* HfB12 [Fm-3m, no. 225], dilute substitutional calcium impurity at the hafnium site (CaHf): r2SCAN meta-GGA (remark: with a chemical potential of -3.21 eV for the replaced atom) solution enthalpy referenced to the pure solute element -2.94 eV
* MnCoP [Pnma, no. 62], single aluminum impurity atom: r2SCAN meta-GGA (remark: it replaces P; with a chemical potential of -1.55 eV for the replaced atom) solution enthalpy referenced to the pure solute element 0.10 eV